DFT results

Q: What does r²SCAN give for lutetium monobismuthide (space group Pm-3m, No. 221)?
A: The unit cell volume (Z = 1) is 55.64 Å³.

Task: estimate the EAM (force field) result for Ni2AuCu3 (space group P4/mmm, No. 123) (remark: doubtful: it relaxed to a cell whose proportions differ from the given one's by over 8%).
Answer: unit cell volume (Z = 1) 76.40 Å³ and volume per atom 12.73 Å³

Q: What does RPBE give for ScAlN2 (space group R3m)?
A: The unit cell volume (hexagonal axes) is 154.1 Å³ and the number of atoms in the cell is 12.

Q: What does EAM (force field) give for AuCuAl4 (space group Cmme, No. 67)?
A: The unit cell volume (24 atoms) is 415.6 Å³ and the volume per atom is 17.32 Å³.

Task: estimate the r²SCAN+rVV10 result for Rb4CdI6 (space group Im-3m, No. 229).
Answer: unit cell volume 1067 Å³ and number of atoms in the cell 22

Task: estimate the r²SCAN result for Mo4CoSiB2 (space group I4/mcm).
Answer: unit cell volume (Z = 4) 382.1 Å³ and volume per atom 11.94 Å³

Task: estimate the r²SCAN+SOC result for YScGa2 (space group Amm2, No. 38).
Answer: unit cell volume 175.8 Å³ and number of atoms in the cell 8

Task: estimate the GGA-PBEsol result for Ga2AsCl (space group Pmn21).
Answer: unit cell volume 208.0 Å³ and number of formula units Z 2

Task: estimate the r²SCAN result for WMo (space group Cmm2).
Answer: unit cell volume (16 atoms) 253.4 Å³

Q: What does SevenNet-0+D3(BJ) (machine-learned potential) give for CsRbBi2F8 (space group P2/m, No. 10)?
A: The unit cell volume is 229.1 Å³ and the number of atoms in the cell is 12.

Task: estimate the HSE06+D3 result for NaLi3B4C4 (space group P-3m1, No. 164).
Answer: unit cell volume (12 atoms) 92.04 Å³ and volume per atom 7.670 Å³

Task: estimate the r²SCAN+rVV10 result for La2CuAuGa4 (space group Amm2, No. 38).
Answer: unit cell volume 334.6 Å³ and number of formula units Z 2

Q: What does r²SCAN give for K2Ga2Sb2O7 (space group P-3m1, No. 164)?
A: The unit cell volume (Z = 1) is 235.4 Å³.

Task: estimate the r²SCAN result for Cs2LuScSe4 (space group R-3m).
Answer: unit cell volume (hexagonal axes) 726.6 Å³, number of atoms in the cell 24 and volume per atom 30.27 Å³

Task: estimate the rSCAN result for TiRh2Ga (space group Fm-3m, No. 225).
Answer: unit cell volume 225.7 Å³, number of formula units Z 4 and volume per atom 14.11 Å³

Task: estimate the PET-OMat-S (machine-learned potential) result for Zr2TaRh9 (space group P-3m1, No. 164).
Answer: unit cell volume (Z = 1) 182.3 Å³

Task: estimate the GGA-PBEsol result for CoAuCu4Sn6 (space group C2/m, No. 12).
Answer: unit cell volume (24 atoms) 445.1 Å³

Task: estimate the HSE result for CaLaMgTaO6 (space group Pc, No. 7).
Answer: unit cell volume 246.4 Å³ and number of formula units Z 2

Q: What does GGA-PBEsol give for ScIn4N5 (space group Cm)?
A: The unit cell volume is 304.2 Å³ and the number of formula units Z is 2.

Q: What does GGA-PBEsol give for Pb2SnTiO6 (space group P4/mmm)?
A: The unit cell volume (10 atoms) is 127.8 Å³.

Task: estimate the GGA-PBE result for NbRu2 (space group Immm, No. 71).
Answer: unit cell volume (Z = 2) 91.68 Å³

Task: estimate the r²SCAN result for ScZrIn (space group I4mm, No. 107).
Answer: unit cell volume 137.4 Å³ and number of atoms in the cell 6

Task: estimate the PET-MAD-S 1.6 (machine-learned potential) result for In7AlAs8 (space group Pmmm).
Answer: unit cell volume 358.3 Å³ and number of formula units Z 1

Q: What does GGA-PBEsol give for Hg2GeSiAs4 (space group P1, No. 1)?
A: The unit cell volume is 399.0 Å³, the number of atoms in the cell is 16 and the volume per atom is 24.94 Å³.

Q: What does GGA-PBE give for MoAg (space group P4/nmm, No. 129)?
A: The unit cell volume (4 atoms) is 68.42 Å³.

Task: estimate the GGA-PBEsol result for Ag2AlGaO4 (space group R-3m, No. 166).
Answer: unit cell volume (hexagonal axes) 274.3 Å³, number of formula units Z 3 and volume per atom 11.43 Å³

Task: estimate the GGA-PBEsol result for iridium(III) fluoride (space group R-3c, No. 167) (remark: doubtful).
Answer: unit cell volume (hexagonal axes, 24 atoms) 290.8 Å³

Q: What does r²SCAN give for Ta2Ge (space group I4/mmm)?
A: The unit cell volume is 101.9 Å³, the number of atoms in the cell is 6 and the volume per atom is 16.99 Å³.

Q: What does MACE-MPA-0+D3(BJ) (machine-learned potential) give for In2Sc3GaN6 (space group Pm)?
A: The unit cell volume (Z = 1) is 136.9 Å³.

Q: What does GGA-PBEsol give for CdZn2SSe2 (space group Cm)?
A: The unit cell volume is 277.0 Å³ and the number of formula units Z is 2.

Task: estimate the r²SCAN result for Ni4Pt3 (space group R-3m, No. 166).
Answer: unit cell volume (hexagonal axes, Z = 3) 273.4 Å³

Q: What does r²SCAN give for AgGaAl6 (space group P4/mmm)?
A: The unit cell volume (8 atoms) is 134.5 Å³.